rhombohedral Sc4AgCu2Zn (R-3m, #166) | HSE06 hybrid DFT | cell volume V (hexagonal axes): 444.5 Å³ | number of formula units Z: 3
rhombohedral HfSH2 (R-3m, #166) | optB88-vdW | volume of the unit cell (hexagonal axes): 286.9 Å³ | number of atoms in the cell: 24
GdRhIn4 (Pmma) | PBE+U | unit cell volume (12 atoms): 278.5 Å³ | volume per atom: 23.21 Å³
tetragonal Zr5Se4 (I4/m, #87) | r2SCAN meta-GGA | cell volume V (Z = 2): 400.5 Å³
VTiGe2 (Immm) | DFT (PBE) | unit-cell volume (Z = 2): 122.9 Å³
orthorhombic K2CuVSe4 (Fddd, #70) | r2SCAN meta-GGA | unit-cell volume: 1773 Å³ | number of atoms in the cell: 64
B1 CdO | MACE-MPA-0 (machine-learned potential) | volume of the unit cell (8 atoms): 108.8 Å³ | volume per atom: 13.60 Å³
Ti6GaSb (Pm-3) | r2SCAN meta-GGA | unit cell volume: 136.3 Å³ | number of atoms in the cell: 8
RbPSSe2 (Immm) | TM | conventional cell volume: 573.9 Å³ | number of formula units Z: 4
tetragonal Mg2Cd3S5 (I-4m2, #119) | DFT (PBEsol) | unit-cell volume: 476.9 Å³ | number of formula units Z: 2
tetragonal Cr8Rh (I4/mmm, #139) | r2SCAN meta-GGA | unit cell volume (Z = 2): 210.4 Å³ | volume per atom: 11.69 Å³
tetragonal Lu3Ru2Ni (P4/mmm, #123) | DFT (PBEsol) | cell volume: 105.3 Å³ | number of atoms in the cell: 6
orthorhombic ZnLuNO (Pmma, #51) | SevenNet-l3i5 (machine-learned potential) | unit cell volume (8 atoms): 109.4 Å³ | volume per atom: 13.68 Å³
tetragonal MnPbAl2 (I4/mmm, #139) | DFT (PBEsol) | unit cell volume (Z = 2): 142.8 Å³
monoclinic In6Se7 (P21/m, #11) | r2SCAN+rVV10 | unit-cell volume (26 atoms): 669.2 Å³
triclinic Se4I4BrCl3 (P1, #1) | r2SCAN+D3(BJ) | unit cell volume: 441.6 Å³ | number of formula units Z: 1
trigonal Ba2Ag6In (P-3m1, #164) | PET-OMat-S (machine-learned potential) | volume of the conventional unit cell: 232.7 Å³ | number of formula units Z: 1
orthorhombic CuFeCoAu (Pmm2, #25) | DFT (PBE) | volume of the unit cell: 53.75 Å³ | number of atoms in the cell: 4
KAg11V4O16 (Pbca) | SCAN | unit cell volume: 1819 Å³ | number of formula units Z: 4 | volume per atom: 14.21 Å³
orthorhombic SrGaAlTe2S2 (Pnc2, #30) | DFT (PBEsol) | unit cell volume (Z = 2): 384.9 Å³
TaSbO5 (I4mm) | MACE-MPA-0 (machine-learned potential) | conventional cell volume (Z = 2): 265.6 Å³
trigonal ZrTiMo (P3m1, #156) | r2SCAN+rVV10 | unit cell volume (3 atoms): 53.88 Å³
monoclinic HfPtS2Se2 (Pm, #6) | PBE+D3(BJ) | volume of the unit cell: 125.6 Å³ | number of formula units Z: 1
orthorhombic Fe3RuZn12 (Amm2, #38) | DFT (PBEsol) (remark: not the ground state) | unit cell volume (Z = 2): 408.6 Å³